{"formula": "amorphous 70.8SiO2-12.4B2O3-16.9ZnO (mol%)", "xc": "r2SCAN+rVV10", "remark": "a learned potential made the glass", "density [g/cm³]": 2.52}
{"formula": "LiRb7O4", "sg": "P-43m", "xc": "HSE", "density [g/cm³]": 3.825, "mean distance to the nearest neighbour [Å]": 2.826, "lattice constant a [Å]": 6.623, "mean distance from Li to its 4 nearest neighbours [Å]": 2.737, "mean distance from Rb to its 4 nearest neighbours [Å]": 2.889}
{"formula": "amorphous Zr38Nb35Ti27", "xc": "r²SCAN", "remark": "a learned potential made the glass", "density [g/cm³]": 6.682, "mean coordination": 12.537, "mean bond length [Å]": 3.061, "formation energy [eV/atom]": 0.158}
{"formula": "Ti8C7", "sg": "Fm-3m", "xc": "r²SCAN", "density [g/cm³]": 4.80, "energy above competing phases [meV/atom]": 29, "cohesive energy [eV/atom]": 7.00, "states at Fermi level [per eV per atom]": 0.11}
{"formula": "a-Sb19S81", "xc": "r2SCAN+rVV10", "density [g/cm³]": 2.985, "mean bond length [Å]": 2.300}
{"formula": "amorphous Si78Al22 oxide", "xc": "a learned potential", "density [g/cm³]": 2.263, "number density [atoms/nm³]": 67.823, "mean coordination of the cations": 4.013}
{"formula": "YPd5Se", "sg": "P4/mmm", "xc": "r²SCAN", "density [g/cm³]": 9.575, "mean distance to the nearest neighbour [Å]": 2.663, "lattice constant a [Å]": 4.123, "lattice constant c [Å]": 7.141, "mean distance from the Se site to its 8 nearest neighbours [Å]": 2.568}
{"formula": "TaZr3O", "sg": "Pm-3m", "xc": "r²SCAN", "density [g/cm³]": 8.69, "energy above competing phases [meV/atom]": 109, "cohesive energy [eV/atom]": 6.68, "states at Fermi level [per eV per atom]": 0.50}
{"formula": "Ag3Pd6Sb", "sg": "C2/m", "xc": "r²SCAN", "density [g/cm³]": 11.22, "energy above competing phases [meV/atom]": 5, "cohesive energy [eV/atom]": 3.79, "states at Fermi level [per eV per atom]": 0.33}
{"formula": "La4N", "sg": "Pm-3m", "xc": "r²SCAN", "density [g/cm³]": 6.52, "cohesive energy [eV/atom]": 4.64, "states at Fermi level [per eV per atom]": 0.838}
{"formula": "BaCs6Br8", "sg": "R-3", "xc": "r2SCAN+rVV10", "density [g/cm³]": 3.91, "energy above competing phases [meV/atom]": 52, "cohesive energy [eV/atom]": 3.36}
{"formula": "a-Si0.7Y0.18B0.12O0.619N0.821", "xc": "r2SCAN+rVV10", "remark": "a learned potential made the glass", "density [g/cm³]": 3.279, "Young's modulus [GPa]": 149.070, "mean coordination of the cations": 4.293, "mean bond length [Å]": 1.859, "formation energy [eV/atom]": -1.948}